Computed values

Q: What does r²SCAN give for ZrCuSiAs-type LaZnAsO [P4/nmm, #129]?
A: The % change in a per 1% change in cell volume is 0.24 and the percentage change in lattice constant c for a volume change of 1% is 0.51.

Task: estimate the r²SCAN+rVV10 result for Sn3WO6 [C2/c, #15].
Answer: % change in a per 1% change in cell volume 0.50, axial strain εb (%) at a volume strain of 1% 0.11 and percentage change in lattice constant c for a volume change of 1% 0.36

Q: What does r²SCAN give for RbZn4P3 [P4/mmm, #123]?
A: The % change in a per 1% change in cell volume is 0.24 and the percentage change in lattice constant c for a volume change of 1% is 0.52.

Q: What does r²SCAN give for Mg4AgZn [I422, #97]?
A: The % change in a per 1% change in cell volume is 0.35 and the percentage change in lattice constant c for a volume change of 1% is 0.30.

Task: estimate the r²SCAN+U result for tetragonal La4310.
Answer: % change in a per 1% change in cell volume 0.34 and percentage change in lattice constant c for a volume change of 1% 0.33

Task: estimate the r²SCAN result for tilasite (CaMg(AsO4)F).
Answer: % change in a per 1% change in cell volume 0.37, axial strain εb (%) at a volume strain of 1% 0.20 and percentage change in lattice constant c for a volume change of 1% 0.45

Q: What does r²SCAN give for Ba7SrTi8O24 [I4mm, #107]?
A: The % change in a per 1% change in cell volume is 0.12 and the percentage change in lattice constant c for a volume change of 1% is 0.76.